Calculated properties

[r2SCAN with HSE06 band edges] Cu2CdGeSe2S2 (Fmm2), F on Se's site, in the growth that favours it most: defect formation energy at the valence band maximum (q = +1) = 0.56 eV, defect formation energy at the valence band maximum (q = -1) = 2.17 eV
[r2SCAN with HSE06 band edges] AgMg2InS4 (I-42m), Ce on Ag's site, in the growth that favours it most (remark: further charges may be stable): defect formation energy at the valence band maximum (q = +3) = 0.03 eV, defect formation energy at the valence band maximum (q = +2) = -0.56 eV, defect formation energy at the valence band maximum (q = +1) = 1.62 eV
[r2SCAN with HSE06 band edges] Ti2FePtSb2 (I-42d), Ge on Sb's site, in the growth that favours it most: defect formation energy at the valence band maximum (q = 0) = 0.89 eV, defect formation energy at the valence band maximum (q = -1) = 1.04 eV
[r2SCAN+rVV10 with HSE06 band edges] monoclinic GeP (C2/m), C on P's site, site 4i at 0.34 0 0.32, in the growth that favours it most: defect formation energy at the valence band maximum (q = +1) = 3.20 eV, defect formation energy at the valence band maximum (q = 0) = 2.42 eV, defect formation energy at the valence band maximum (q = -1) = 2.74 eV